DFT results

terbium hexaboride (#221) / DFT (r2SCAN) / optical dielectric constant (real part, 633 nm): 0.03 / optical dielectric constant (imaginary part, 633 nm): 0.96
lithium gold aluminum selenide (LiAuAl2Se4) (#121) / DFT (PBEsol) / ΔH_f: -0.73 eV per atom
intermetallic Ag10PtAu (#69), (100)-plane biaxial strain: +1.5% / DFT (PBEsol) / softest optical mode frequency at q = 0 (negative if unstable): 44.06 cm-1
Tl(0001) on NaCl(001) (rock salt structure) / r2SCAN+rVV10 (remark: this method failed a lab check: a work of adhesion's change between two substrates) / interface separation energy: 0.250 J/m^2 / adhesion work (no more than twice the surface energy of the metal): 0.252 J/m^2 / wetting angle: 118 °